Calculated properties

Mg2 N3 Ta1 (C2/c), +1.5% uniaxial strain along [010] by GGA-PBEsol → average electron effective mass 0.58 m_0
rock-salt CaS (Fm-3m) by GGA-PBEsol → average electron effective mass 0.40 m_0
Ca1 Mg1 O10 Ti4 (Amm2), -1% uniaxial strain along [001] by r2SCAN+D3(BJ) (remark: doubtful) → average electron effective mass 1.32 m_0
Mg3MnI8 (R-3m) by r2SCAN+U+rVV10 → average electron effective mass 1.10 m_0